Computed values

With DFT (r2SCAN), we obtain for SrZnSnP<sub>2</sub>O<sub>8</sub> (#2) a volume of 14.3 Å³ per atom.

Calculations on RuPtCoNi₂Al₃ (R3m, no. 160) (2 + 2 superlattice) with DFT (PBEsol) yield a volume of 12.5 Å³ per atom.

With PET-OMat-S (machine-learned potential), we obtain for BaC<sub>2</sub> (#15) a volume of 23.9 Å³ per atom.

With rev-vdW-DF2, we obtain for Ti<sub>4</sub>SiC<sub>5</sub> (#160) a volume of 11.7 Å³ per atom.

With hybrid DFT (HSE06), we obtain for Ag<sub>2</sub>BaGeSSe<sub>3</sub> (#1) (+1% uniaxial strain along [100]) a volume of 26.6 Å³ per atom.

Calculations on In<sub>4</sub>BaSb<sub>2</sub> (#12) with N12 (remark: doubtful: it relaxed to a cell whose proportions differ from the given one's by over 8%) yield a volume of 29.7 Å³ per atom.

With hybrid DFT (HSE06), we obtain for AlGa<sub>5</sub>P<sub>2</sub>As<sub>4</sub> (#146) a volume of 22.1 Å³ per atom.

Calculations on In5PAsSb3 (Imm2) (at 1 GPa) with OFR2 yield a volume of 30.6 Å³ per atom.